Calculated properties

Task: estimate the r²SCAN result for Pb8S3SeTe4 in R-3m.
Answer: unit cell volume (hexagonal axes, 48 atoms) 1483 Å³

Task: estimate the SevenNet-l3i5 (machine-learned potential) result for Li2SiSe3 in Imm2.
Answer: unit cell volume 281.2 Å³ and number of formula units Z 2

Q: What does r2SCAN+U give for SrBi3Fe3TiO12 in R3?
A: The unit cell volume (hexagonal axes) is 746.4 Å³, the number of atoms in the cell is 60 and the volume per atom is 12.44 Å³.

Q: What does SOGGA give for ZnInAsSe in R3m?
A: The unit cell volume (hexagonal axes, 12 atoms) is 302.6 Å³.

Task: estimate the r²SCAN result for MgTeO4 in P21/c.
Answer: unit cell volume 133.8 Å³ and number of atoms in the cell 12

Task: estimate the r2SCAN+U result for Ni2PtF8 in C2/m.
Answer: unit cell volume (Z = 2) 259.2 Å³

Task: estimate the PBE result for GaAlO3 in Pmn21.
Answer: unit cell volume (Z = 2) 138.7 Å³

Q: What does HSE06+D3 give for Al2SeS2 in I41md?
A: The unit cell volume is 461.0 Å³ and the number of atoms in the cell is 20.